With r2SCAN, we obtain for W₂CoB₂ (201) in #127 (spin-unpolarized) a specific surface energy of 3.05 J/m^2.
Calculations on RuOs₃Si₄ in #146 with r2SCAN yield a formation energy of -0.46 eV per atom.